When Zn2PF (space group P-6m2) is calculated with PBE+D3(BJ), the volume of the unit cell is 66.93 Å³ and the number of atoms in the cell is 4.
When AgCu3Ni2Ge2S8 (space group P2) is calculated with r2SCAN, the cell volume V (Z = 1) is 298.6 Å³.
When Ca₃Ag₂Cl₈ (space group R3̄m) is calculated with r2SCAN, the conventional cell volume (hexagonal axes, Z = 3) is 1061 Å³.
We ran r2SCAN+U on CaMnO(SeO₃) (space group P2₁2₁2₁) and found that its volume of the unit cell is 421.1 Å³, its number of atoms in the cell is 28 and its volume per atom is 15.04 Å³.
When In₂GaAlP₄ (space group Pmm2) is calculated with MACE-MPA-0 (machine-learned potential), the unit cell volume is 189.2 Å³ and the number of formula units Z is 1.
We ran HSE06 on CuYGe (space group P6₃mc) and found that its unit cell volume (6 atoms) is 114.4 Å³.
We ran PET-OMat-S (machine-learned potential) on Ag₂ZnGeS₂Te₂ (space group Fmm2) and found that its unit cell volume is 849.2 Å³ and its number of atoms in the cell is 32.
We ran PBEsol on SrAgIn (space group P6̄2m) and found that its cell volume (Z = 3) is 235.2 Å³ and its volume per atom is 26.14 Å³.
When HfNb₃O₈ (space group Immm) is calculated with MACE-MPA-0 (machine-learned potential), the unit cell volume (Z = 2) is 297.8 Å³.
When CdZn3O4 (space group Amm2) is calculated with MACE-MPA-0 (machine-learned potential), the unit cell volume is 226.5 Å³, the number of atoms in the cell is 16 and the volume per atom is 14.16 Å³.
When Sr4AlNbO8 (space group P21/c) is calculated with r2SCAN, the volume of the unit cell is 816.5 Å³ and the number of atoms in the cell is 56.
When cubic perovskite PbHfO₃ is calculated with PBE, the unit cell volume (5 atoms) is 71.71 Å³.
When Hf₂WAlGa₂ (space group C2/m) is calculated with r2SCAN, the unit cell volume (12 atoms) is 205.3 Å³.
We ran r2SCAN+rVV10 on Tl₄SrV₂O₈ (space group C2) and found that its volume of the conventional unit cell (30 atoms) is 525.9 Å³.
We ran PBEsol on BaCaBiBr (space group R-3m) and found that its volume of the conventional unit cell (hexagonal axes, Z = 6) is 916.8 Å³.
When MgTiO₃ (space group I4/mcm) is calculated with LDA, the cell volume V is 201.2 Å³ and the number of formula units Z is 4.
We ran PET-OMat-S (machine-learned potential) on Hf2VO6 (space group P-3m1) and found that its cell volume V (Z = 1) is 93.33 Å³.
We ran PBEsol on ZnPbHg₆S₈ (space group Pm) and found that its unit cell volume is 408.1 Å³, its number of atoms in the cell is 16 and its volume per atom is 25.51 Å³.
When LiCu₂VS₃Se (space group Cm) is calculated with PBEsol, the unit-cell volume (16 atoms) is 339.9 Å³.
We ran r2SCAN on GaAlWO₆ (space group P3̄1c) and found that its cell volume (18 atoms) is 178.0 Å³.
When VTcI6 (space group Cc) is calculated with r2SCAN+rVV10, the unit cell volume (32 atoms) is 1152 Å³.
When marcasite-type NiSe2 (space group Pnnm) is calculated with PBEsol, the conventional cell volume is 103.5 Å³ and the number of formula units Z is 2.
We ran PBEsol on Y₃ScSi₆N₈O₆ (space group Cm) and found that its unit cell volume is 551.1 Å³, its number of atoms in the cell is 48 and its volume per atom is 11.48 Å³.
We ran PBE+D3(BJ) on AlB₅P₆ (space group Amm2) and found that its unit cell volume (Z = 2) is 392.0 Å³.
We ran BLYP on rock-salt CsH (space group Fm-3m) and found that its volume of the unit cell (8 atoms) is 287.0 Å³.
When ZrAu4Zn3 (space group P4/mmm) is calculated with r2SCAN+SOC, the unit cell volume (8 atoms) is 133.8 Å³.
We ran vdW-DF3-opt2 on ordered Hg₀.₅Zn₀.₅S₀.₅Te₀.₅ (space group I2₁2₁2₁) and found that its unit-cell volume is 432.6 Å³, its number of atoms in the cell is 16 and its volume per atom is 27.04 Å³.
We ran BEEF-vdW on SrCaMg4Al2Sn2 (space group Amm2) and found that its unit-cell volume is 528.9 Å³, its number of formula units Z is 2 and its volume per atom is 26.45 Å³.
When V₄BP₃ (space group P6₃/mmc) is calculated with r2SCAN, the unit-cell volume (16 atoms) is 197.8 Å³ and the volume per atom is 12.36 Å³.
When Nb5Cu3 (space group P4/mmm) is calculated with r2SCAN, the unit cell volume is 125.2 Å³ and the number of formula units Z is 1.
When Ti₂WO₆ (space group P3̄1m) is calculated with r2SCAN+U, the volume of the unit cell (Z = 1) is 96.12 Å³.
When MnPt5Sb (space group P4/mmm) is calculated with MACE-MPA-0 (machine-learned potential), the cell volume V is 119.7 Å³ and the number of formula units Z is 1.